First-principles data

Compound, Symmetry, Method, Result
La2 Ni1 P2 Pd1, P-6m2, r2SCAN, ω_p 2.58 eV; r.m.s. Fermi speed 4.45 ×10⁵ m/s; ρ_0λ product 34.7 ×10⁻¹⁶ Ω m²; lowest plasma frequency ω_p 1.37 eV; largest principal plasma frequency 3.01 eV; ρλ along the most favorable axis 26.7 ×10⁻¹⁶ Ω m²
Y2Sc2Rh, C2/c, r2SCAN, ω_p 2.04 eV; r.m.s. Fermi speed 2.06 ×10⁵ m/s; ρ_0λ product 26.0 ×10⁻¹⁶ Ω m²; lowest plasma frequency ω_p 1.96 eV; largest principal plasma frequency 2.09 eV; ρλ along the most favorable axis 25.1 ×10⁻¹⁶ Ω m²
Pt2 Y1 Zn1, R-3m, r2SCAN, ω_p 5.31 eV; r.m.s. Fermi speed 7.80 ×10⁵ m/s; ρ_0λ product 14.4 ×10⁻¹⁶ Ω m²; lowest plasma frequency ω_p 3.92 eV; largest principal plasma frequency 5.89 eV; ρλ along the most favorable axis 12.0 ×10⁻¹⁶ Ω m²
Mg3Pd5, Cmmm, r2SCAN, ω_p 5.55 eV; r.m.s. Fermi speed 8.05 ×10⁵ m/s; ρ_0λ product 13.4 ×10⁻¹⁶ Ω m²; lowest plasma frequency ω_p 5.06 eV; largest principal plasma frequency 5.98 eV; ρλ along the most favorable axis 11.4 ×10⁻¹⁶ Ω m²
Hf1 Mg1 Zr2, R-3m, r2SCAN, ω_p 4.13 eV; r.m.s. Fermi speed 3.79 ×10⁵ m/s; ρ_0λ product 11.4 ×10⁻¹⁶ Ω m²; lowest plasma frequency ω_p 2.38 eV; largest principal plasma frequency 4.76 eV; ρλ along the most favorable axis 8.53 ×10⁻¹⁶ Ω m²
B10 La2 Rh1, Pbam, r2SCAN, ω_p 2.99 eV; r.m.s. Fermi speed 4.67 ×10⁵ m/s; ρ_0λ product 26.7 ×10⁻¹⁶ Ω m²; lowest plasma frequency ω_p 2.69 eV; largest principal plasma frequency 3.51 eV; ρλ along the most favorable axis 20.7 ×10⁻¹⁶ Ω m²
Ga2 Ir2 La1 Y1, P-3m1, r2SCAN, ω_p 4.49 eV; r.m.s. Fermi speed 5.49 ×10⁵ m/s; ρ_0λ product 14.2 ×10⁻¹⁶ Ω m²; lowest plasma frequency ω_p 3.52 eV; largest principal plasma frequency 4.90 eV; ρλ along the most favorable axis 12.3 ×10⁻¹⁶ Ω m²
Al4 Cu2 Mg8 Si7, Pm, r2SCAN, ω_p 3.21 eV; r.m.s. Fermi speed 5.58 ×10⁵ m/s; ρ_0λ product 29.7 ×10⁻¹⁶ Ω m²; lowest plasma frequency ω_p 1.62 eV; largest principal plasma frequency 4.92 eV; ρλ along the most favorable axis 14.4 ×10⁻¹⁶ Ω m²
Ca1 Cu4 Pd1, P-6m2, r2SCAN, ω_p 5.49 eV; r.m.s. Fermi speed 7.69 ×10⁵ m/s; ρ_0λ product 13.1 ×10⁻¹⁶ Ω m²; lowest plasma frequency ω_p 5.37 eV; largest principal plasma frequency 5.72 eV; ρλ along the most favorable axis 11.9 ×10⁻¹⁶ Ω m²
CaAu4Al4, P42/nmc, r2SCAN, ω_p 4.70 eV; r.m.s. Fermi speed 7.12 ×10⁵ m/s; ρ_0λ product 16.7 ×10⁻¹⁶ Ω m²; lowest plasma frequency ω_p 3.37 eV; largest principal plasma frequency 5.24 eV; ρλ along the most favorable axis 13.6 ×10⁻¹⁶ Ω m²
La3ZnGa2, P-3m1, r2SCAN, ω_p 2.89 eV; r.m.s. Fermi speed 3.14 ×10⁵ m/s; ρ_0λ product 25.0 ×10⁻¹⁶ Ω m²; lowest plasma frequency ω_p 2.86 eV; largest principal plasma frequency 2.96 eV; ρλ along the most favorable axis 23.3 ×10⁻¹⁶ Ω m²
Ir1 La1 Mg1, P-62m, r2SCAN, ω_p 2.46 eV; r.m.s. Fermi speed 3.05 ×10⁵ m/s; ρ_0λ product 28.3 ×10⁻¹⁶ Ω m²; lowest plasma frequency ω_p 2.32 eV; largest principal plasma frequency 2.72 eV; ρλ along the most favorable axis 26.5 ×10⁻¹⁶ Ω m²
Co2 Fe1, C2/m, r2SCAN, ω_p 7.23 eV; r.m.s. Fermi speed 5.78 ×10⁵ m/s; ρ_0λ product 7.28 ×10⁻¹⁶ Ω m²; lowest plasma frequency ω_p 7.07 eV; largest principal plasma frequency 7.48 eV; ρλ along the most favorable axis 6.63 ×10⁻¹⁶ Ω m²
TiAgIn, Cmcm, r2SCAN, ω_p 2.89 eV; r.m.s. Fermi speed 3.79 ×10⁵ m/s; ρ_0λ product 24.2 ×10⁻¹⁶ Ω m²; lowest plasma frequency ω_p 2.18 eV; largest principal plasma frequency 3.49 eV; ρλ along the most favorable axis 17.1 ×10⁻¹⁶ Ω m²
Ba5Pd2Ag, I4/mcm, r2SCAN, ω_p 1.61 eV; r.m.s. Fermi speed 2.42 ×10⁵ m/s; ρ_0λ product 49.9 ×10⁻¹⁶ Ω m²; lowest plasma frequency ω_p 1.37 eV; largest principal plasma frequency 2.01 eV; ρλ along the most favorable axis 32.5 ×10⁻¹⁶ Ω m²
Cr1 Si2 Ti1, Pbam, r2SCAN, ω_p 1.74 eV; r.m.s. Fermi speed 1.65 ×10⁵ m/s; ρ_0λ product 29.6 ×10⁻¹⁶ Ω m²; lowest plasma frequency ω_p 1.64 eV; largest principal plasma frequency 1.79 eV; ρλ along the most favorable axis 28.1 ×10⁻¹⁶ Ω m²
Bi3 Ca1 O7, Pnma, r2SCAN, ω_p 1.51 eV; r.m.s. Fermi speed 2.32 ×10⁵ m/s; ρ_0λ product 52.1 ×10⁻¹⁶ Ω m²; lowest plasma frequency ω_p 0.26 eV; largest principal plasma frequency 2.22 eV; ρλ along the most favorable axis 24.4 ×10⁻¹⁶ Ω m²
Co1 Ir2, Pnma, r2SCAN, ω_p 2.74 eV; r.m.s. Fermi speed 1.94 ×10⁵ m/s; ρ_0λ product 14.0 ×10⁻¹⁶ Ω m²; lowest plasma frequency ω_p 2.46 eV; largest principal plasma frequency 3.10 eV; ρλ along the most favorable axis 11.3 ×10⁻¹⁶ Ω m²
Ga3 In1 Rh4, I4/mmm, r2SCAN, ω_p 5.13 eV; r.m.s. Fermi speed 6.53 ×10⁵ m/s; ρ_0λ product 13.7 ×10⁻¹⁶ Ω m²; lowest plasma frequency ω_p 4.60 eV; largest principal plasma frequency 6.04 eV; ρλ along the most favorable axis 9.24 ×10⁻¹⁶ Ω m²
B4 Cl5 La4, C2/m, r2SCAN, ω_p 1.89 eV; r.m.s. Fermi speed 6.76 ×10⁵ m/s; ρ_0λ product 98.0 ×10⁻¹⁶ Ω m²; lowest plasma frequency ω_p 0.37 eV; largest principal plasma frequency 3.22 eV; ρλ along the most favorable axis 34.8 ×10⁻¹⁶ Ω m²
Ba1 Bi4 Sr1, Pm, r2SCAN+rVV10, ω_p 1.63 eV; r.m.s. Fermi speed 4.64 ×10⁵ m/s; ρ_0λ product 94.4 ×10⁻¹⁶ Ω m²; lowest plasma frequency ω_p 0.93 eV; largest principal plasma frequency 2.16 eV; ρλ along the most favorable axis 59.1 ×10⁻¹⁶ Ω m²
Cu1 La4 Pd12, Im-3m, r2SCAN, ω_p 3.71 eV; r.m.s. Fermi speed 7.17 ×10⁵ m/s; ρ_0λ product 26.2 ×10⁻¹⁶ Ω m²
Co6 Mn1 Mo1, Pmm2, r2SCAN, ω_p 2.35 eV; r.m.s. Fermi speed 1.69 ×10⁵ m/s; ρ_0λ product 16.8 ×10⁻¹⁶ Ω m²; lowest plasma frequency ω_p 1.80 eV; largest principal plasma frequency 2.93 eV; ρλ along the most favorable axis 10.7 ×10⁻¹⁶ Ω m²
ZrTiSbP, P-3m1, r2SCAN, ω_p 2.34 eV; r.m.s. Fermi speed 3.56 ×10⁵ m/s; ρ_0λ product 35.1 ×10⁻¹⁶ Ω m²; lowest plasma frequency ω_p 2.09 eV; largest principal plasma frequency 2.46 eV; ρλ along the most favorable axis 31.0 ×10⁻¹⁶ Ω m²
Er2 Fe12 P7, Pm, r2SCAN, ω_p 1.29 eV; r.m.s. Fermi speed 1.29 ×10⁵ m/s; ρ_0λ product 41.7 ×10⁻¹⁶ Ω m²; lowest plasma frequency ω_p 1.10 eV; largest principal plasma frequency 1.38 eV; ρλ along the most favorable axis 36.0 ×10⁻¹⁶ Ω m²
Ho1 Ir2, Fd-3m, r2SCAN, ω_p 2.49 eV; r.m.s. Fermi speed 2.82 ×10⁵ m/s; ρ_0λ product 25.8 ×10⁻¹⁶ Ω m²
Ba2 Ga1, I4/mmm, r2SCAN+rVV10, ω_p 3.53 eV; r.m.s. Fermi speed 5.63 ×10⁵ m/s; ρ_0λ product 22.6 ×10⁻¹⁶ Ω m²; lowest plasma frequency ω_p 2.32 eV; largest principal plasma frequency 4.01 eV; ρλ along the most favorable axis 17.6 ×10⁻¹⁶ Ω m²
Ni1 P4, P21/c, r2SCAN, ω_p 4.06 eV; r.m.s. Fermi speed 4.55 ×10⁵ m/s; ρ_0λ product 14.5 ×10⁻¹⁶ Ω m²; lowest plasma frequency ω_p 3.12 eV; largest principal plasma frequency 4.66 eV; ρλ along the most favorable axis 11.4 ×10⁻¹⁶ Ω m²
La5 Pt1 Te4, I4/mmm, r2SCAN+rVV10, ω_p 2.47 eV; r.m.s. Fermi speed 3.18 ×10⁵ m/s; ρ_0λ product 28.5 ×10⁻¹⁶ Ω m²; lowest plasma frequency ω_p 1.59 eV; largest principal plasma frequency 2.81 eV; ρλ along the most favorable axis 23.4 ×10⁻¹⁶ Ω m²
Ga1 Pt1 Sc1 Si1, C2/m, r2SCAN, ω_p 3.63 eV; r.m.s. Fermi speed 5.40 ×10⁵ m/s; ρ_0λ product 23.0 ×10⁻¹⁶ Ω m²; lowest plasma frequency ω_p 3.39 eV; largest principal plasma frequency 3.90 eV; ρλ along the most favorable axis 18.4 ×10⁻¹⁶ Ω m²
Cu1 Ir2 Si3 Sr2, Amm2, r2SCAN, ω_p 2.90 eV; r.m.s. Fermi speed 3.81 ×10⁵ m/s; ρ_0λ product 24.6 ×10⁻¹⁶ Ω m²; lowest plasma frequency ω_p 2.78 eV; largest principal plasma frequency 3.06 eV; ρλ along the most favorable axis 22.4 ×10⁻¹⁶ Ω m²
Ge1 La1 O1 Rh1, P4/nmm, r2SCAN, ω_p 2.57 eV; r.m.s. Fermi speed 4.35 ×10⁵ m/s; ρ_0λ product 36.4 ×10⁻¹⁶ Ω m²; lowest plasma frequency ω_p 0.96 eV; largest principal plasma frequency 3.08 eV; ρλ along the most favorable axis 26.9 ×10⁻¹⁶ Ω m²